We ran r²SCAN on InAl$_2$N$_3$ [Cmc2$_1$] and found that its shear sound speed (polycrystalline) is 4.603 km/s and its elastic-constant Debye temperature T$_D$ is 668.3 K.